Q: What does DFT-r2SCAN give for Ce3ONSe2 (C2/m)?
A: The cohesive energy is 6.03 eV atom⁻¹ and the volumetric mass density is 6.34 g/cm^3.

Task: estimate the DFT-r2SCAN result for orthorhombic Sr₃LaZnRuO₈ (Amm2).
Answer: cohesive energy 5.42 eV atom⁻¹ and volumetric mass density 5.97 g/cm^3